[r2SCAN+U] CoY2GeO6 in P2_1/c, #14: largest on-site spin moment (sphere-integrated) = 2.60 Bohr magnetons, energy of the lowest competing magnetic order relative to the lowest altermagnetic order = -1.0 meV per magnetic atom